DFT (r2SCAN) predicts that CrIr$_3$ (space group Pm$\bar{3}$m, #221) has a unit-cell volume of 55.13 Å³ and a number of atoms in the cell of 4. HSE06+D3(BJ) predicts that C$_4$O$_6$ (space group P2$_1$/c, #14) has a unit cell volume of 238.6 Å³ and a number of formula units Z of 2. MACE-MPA-0 (machine-learned potential) predicts that Hf$_2$W$_2$C$_3$ (space group C2/m, #12) has a unit cell volume of 179.9 Å³, a number of formula units Z of 2 and a volume per atom of 12.85 Å³. PET-OMat-S (machine-learned potential) gives Cr$_2$AgS$_4$ (space group C2/m, #12) a conventional cell volume of 258.5 Å³ and a number of atoms in the cell of 14.